Calculated properties

formula & symmetry & functional & result \\
\hline
CuIn8 & I4/mmm, #139 & r2SCAN & electrons per atom (filled shells, Cu 3d) 9.8; band centre from the Fermi level (filled shells, Cu 3d) -2.66 eV; electrons per atom (filled shells, In 5s) 1.3; band centre from the Fermi level (filled shells, In 5s) -4.63 eV; electrons per atom (filled shells, In 5p) 1.8; band centre from the Fermi level (filled shells, In 5p) -3.71 eV \\
Tb2B2C3 & Cmmm, #65 & r2SCAN & electrons per atom (filled shells, Tb 5d) 2.0; band centre from the Fermi level (filled shells, Tb 5d) -3.05 eV; electrons per atom (filled shells, B 2p) 2.3; band centre from the Fermi level (filled shells, B 2p) -4.78 eV; electrons per atom (filled shells, C 2p) 3.2; band centre from the Fermi level (filled shells, C 2p) -6.18 eV \\
MgPdSn & Pnma & r2SCAN & electrons per atom (filled shells, Pd 4d) 9.4; band centre from the Fermi level (filled shells, Pd 4d) -3.61 eV; electrons per atom (filled shells, Sn 5s) 1.6; band centre from the Fermi level (filled shells, Sn 5s) -7.79 eV; electrons per atom (filled shells, Sn 5p) 3.3; band centre from the Fermi level (filled shells, Sn 5p) -3.13 eV \\
Y2Fe5B4 & Fmmm, #69 & r2SCAN & electrons per atom (filled shells, Y 4d) 2.1; band centre from the Fermi level (filled shells, Y 4d) -2.97 eV; electrons per atom (filled shells, Fe 3d) 6.8; band centre from the Fermi level (filled shells, Fe 3d) -2.52 eV; electrons per atom (filled shells, B 2p) 2.7; band centre from the Fermi level (filled shells, B 2p) -3.43 eV \\